DFT results

formula, symmetry, method, result
Ga4SbAsBi2, I-4, N12, unit-cell volume 459.2 Å³; number of formula units Z 2
ordered In0.5Ga0.5AlO3, Cm, PBE, unit-cell volume 219.1 Å³; number of atoms in the cell 20
InAl2PAs2, I-4m2, GFN1-xTB (tight binding), unit-cell volume 279.2 Å³; number of formula units Z 2
KLiSeO3, Cmc21, r2SCAN, unit-cell volume 353.8 Å³; number of atoms in the cell 24
TaW3, P2/m, r²SCAN+rVV10, unit-cell volume (Z = 1) 64.48 Å³; volume per atom 16.12 Å³
MgCdO2, P4/nmm, r2SCAN, unit-cell volume 91.38 Å³; number of atoms in the cell 8
UScAl4, F-43m, PBE, unit-cell volume 460.6 Å³; number of atoms in the cell 24; volume per atom 19.19 Å³
Nb2VMo, Fm-3m, AM05, unit-cell volume 251.7 Å³; number of formula units Z 4; volume per atom 15.73 Å³
CoIn7As8S32, I-4, r²SCAN+rVV10, unit-cell volume 2395 Å³; number of atoms in the cell 96
Hg3(BH4)2Te2, I213, r²SCAN+rVV10, unit-cell volume 938.4 Å³; number of atoms in the cell 60
zinc-blende HgTe, -, PBE, unit-cell volume 295.5 Å³; number of atoms in the cell 8
BaRhSi, P213, r²SCAN+rVV10, unit-cell volume (12 atoms) 288.7 Å³; volume per atom 24.06 Å³
HfNiGe, P-62m, r2SCAN, unit-cell volume (9 atoms) 136.0 Å³
ZnPt5P, P4/mmm, PET-OMat-S (machine-learned potential), unit-cell volume (7 atoms) 107.4 Å³
PdPS, Pbcn, r²SCAN+rVV10, unit-cell volume 434.6 Å³; number of atoms in the cell 24; volume per atom 18.11 Å³
MgRh2Si, Fm-3m, PET-OMAD-S (machine-learned potential), unit-cell volume (16 atoms) 209.5 Å³
MgCoO2, P4/mmm, PBEsol, unit-cell volume (Z = 1) 38.50 Å³
K3Tb(PO4)2, P21/m, r2SCAN, unit-cell volume (28 atoms) 388.4 Å³
CrIr5, P-62m, r2SCAN, unit-cell volume 83.58 Å³; number of formula units Z 1
CuHfSnO5, Cmc21, r²SCAN+rVV10, unit-cell volume (Z = 8) 696.3 Å³
BaAg2SiSeS3, Cm, r2SCAN, unit-cell volume 381.9 Å³; number of formula units Z 2
Zn2ZrO4, C2/m, r2SCAN, unit-cell volume (14 atoms) 181.7 Å³
Ir3AuZn4, I4/mmm, r2SCAN, unit-cell volume (Z = 2) 222.7 Å³; volume per atom 13.92 Å³
SnPtS3Se, Pm, r²SCAN+rVV10, unit-cell volume (6 atoms) 130.5 Å³